[r²SCAN+rVV10] C26H40P2 in P-1: elastic constant C45 = 0.0 GPa, elastic constant C46 = -1.2 GPa, elastic constant C56 = -0.4 GPa
[r2SCAN] PtZnBi in F4̄3m: elastic constant C11 = 135 GPa, elastic constant C12 = 90.6 GPa, elastic constant C44 = 23.5 GPa
[r2SCAN] NiFe₂S₄ in Fd3̄m: elastic constant C11 = 190 GPa, elastic constant C12 = 67.0 GPa, elastic constant C44 = 54.5 GPa
[r²SCAN+rVV10] C₆H₈CdN₁₀S₂ in P2₁/c: elastic constant C11 = 38.2 GPa, elastic constant C12 = 14.0 GPa, elastic constant C13 = 17.5 GPa, elastic constant C22 = 39.1 GPa, elastic constant C23 = 9.8 GPa, elastic constant C33 = 19.9 GPa
[r²SCAN+rVV10] C₈H₆CdClN₃O₃S in P2₁: elastic constant C46 = 0.4 GPa
[r²SCAN+U] ZrV₂O₆ in Cm: elastic constant C11 = 306 GPa, elastic constant C12 = 96.8 GPa, elastic constant C13 = 130 GPa, elastic constant C22 = 305 GPa, elastic constant C23 = 108 GPa, elastic constant C33 = 248 GPa
[r²SCAN+rVV10] Mg(NH₃)₂I₂ in C2/m: elastic constant C46 = 1.9 GPa
[r2SCAN] BaInAl in C2/m: elastic constant C11 = 85.2 GPa, elastic constant C12 = 20.6 GPa, elastic constant C13 = 13.0 GPa, elastic constant C22 = 72.6 GPa, elastic constant C23 = 17.0 GPa, elastic constant C33 = 75.2 GPa
[r²SCAN+rVV10] HgC₁₂N₆H₈Br₂ in P1̄: elastic constant C45 = -2.1 GPa, elastic constant C46 = 1.7 GPa, elastic constant C56 = -2.0 GPa
[r2SCAN] Sr₂Au₄Ga₃Si in P4̄m2: elastic constant C11 = 126 GPa, elastic constant C12 = 38.5 GPa, elastic constant C13 = 69.9 GPa, elastic constant C33 = 119 GPa, elastic constant C44 = 32.0 GPa, elastic constant C66 = 19.7 GPa
[r2SCAN] Pd₂Cu₄Au₃ in C2/m: elastic constant C46 = -18.1 GPa
[r2SCAN] TiRhPtCu in Pmmm: elastic constant C11 = 314 GPa, elastic constant C12 = 187 GPa, elastic constant C13 = 180 GPa, elastic constant C22 = 324 GPa, elastic constant C23 = 161 GPa, elastic constant C33 = 330 GPa
[r2SCAN] Cu₃VSe₂S₂ in Cmm2: elastic constant C44 = 20.7 GPa, elastic constant C55 = 20.4 GPa, elastic constant C66 = 34.6 GPa
[r2SCAN] ordered Mg₀.₅Zn₀.₅InF₃ in Fm3̄m: elastic constant C11 = 121 GPa, elastic constant C12 = 61.8 GPa, elastic constant C44 = 36.2 GPa
[r2SCAN] Mg2Au3Al in Cmmm: elastic constant C44 = 54.3 GPa, elastic constant C55 = 56.2 GPa, elastic constant C66 = 20.9 GPa
[r2SCAN] SrCoAgP in P4/nmm: elastic constant C11 = 140 GPa, elastic constant C12 = 39.6 GPa, elastic constant C13 = 35.3 GPa, elastic constant C33 = 91.3 GPa, elastic constant C44 = 11.2 GPa, elastic constant C66 = 61.3 GPa
[r2SCAN] Ti₃V₄Mo₂ in C2/m: elastic constant C46 = -11.5 GPa
[r²SCAN+rVV10] La₃BiAsO in P2₁/m: elastic constant C44 = 26.8 GPa, elastic constant C55 = 23.2 GPa, elastic constant C66 = 55.2 GPa, elastic constant C15 = -0.3 GPa, elastic constant C25 = -3.7 GPa, elastic constant C35 = -2.0 GPa
[r2SCAN] Tl₂BeF₄ in Pnma: elastic constant C11 = 50.5 GPa, elastic constant C12 = 32.1 GPa, elastic constant C13 = 30.9 GPa, elastic constant C22 = 53.4 GPa, elastic constant C23 = 24.7 GPa, elastic constant C33 = 32.4 GPa
[r²SCAN+rVV10] Y3Te2S2 in C2/m: elastic constant C11 = 101 GPa, elastic constant C12 = 38.8 GPa, elastic constant C13 = 38.9 GPa, elastic constant C22 = 116 GPa, elastic constant C23 = 15.3 GPa, elastic constant C33 = 112 GPa
[r2SCAN] SrIrZn₃ in P4/nmm: elastic constant C11 = 72.6 GPa, elastic constant C12 = 54.4 GPa, elastic constant C13 = 57.8 GPa, elastic constant C33 = 164 GPa, elastic constant C44 = 19.9 GPa, elastic constant C66 = 64.8 GPa
[r²SCAN+rVV10] La₃GeS₂ in Immm: elastic constant C44 = 27.1 GPa, elastic constant C55 = 77.5 GPa, elastic constant C66 = 31.1 GPa
[r2SCAN] AuGa in Pnma: elastic constant C44 = 50.5 GPa, elastic constant C55 = 45.9 GPa, elastic constant C66 = 41.0 GPa
[r2SCAN] Hf2NiSi in P21/m: elastic constant C11 = 306 GPa, elastic constant C12 = 102 GPa, elastic constant C13 = 89.9 GPa, elastic constant C22 = 229 GPa, elastic constant C23 = 148 GPa, elastic constant C33 = 216 GPa
[r2SCAN] β-B₂O₃: elastic constant C44 = 186 GPa, elastic constant C55 = 137 GPa, elastic constant C66 = 147 GPa
[r²SCAN+rVV10] K₃Ba₂PaS₆ in C2/m: elastic constant C44 = 17.5 GPa, elastic constant C55 = 20.0 GPa, elastic constant C66 = 22.4 GPa, elastic constant C15 = -3.8 GPa, elastic constant C25 = 4.5 GPa, elastic constant C35 = -0.3 GPa
[r²SCAN+U] NiMnV₂O₇ in C2: elastic constant C11 = 129 GPa, elastic constant C12 = 98.8 GPa, elastic constant C13 = 109 GPa, elastic constant C22 = 149 GPa, elastic constant C23 = 102 GPa, elastic constant C33 = 194 GPa
[r2SCAN] FeRhPt in Cmcm: elastic constant C44 = 112 GPa, elastic constant C55 = 140 GPa, elastic constant C66 = 107 GPa
[r2SCAN] ZrTiRu in Imma: elastic constant C44 = 21.2 GPa, elastic constant C55 = 62.3 GPa, elastic constant C66 = 56.5 GPa
[r2SCAN] La3Mg2Ag in P4/mmm: elastic constant C11 = 57.0 GPa, elastic constant C12 = 34.4 GPa, elastic constant C13 = 32.0 GPa, elastic constant C33 = 47.7 GPa, elastic constant C44 = 27.5 GPa, elastic constant C66 = 35.7 GPa
[r2SCAN] Ca₃CrN₃ in P6₃/m: elastic constant C11 = 127 GPa, elastic constant C12 = 36.4 GPa, elastic constant C13 = 51.7 GPa, elastic constant C33 = 160 GPa, elastic constant C44 = 46.2 GPa
[r2SCAN] Ca₃InAl in Cmcm: elastic constant C44 = 30.2 GPa, elastic constant C55 = 11.7 GPa, elastic constant C66 = 30.0 GPa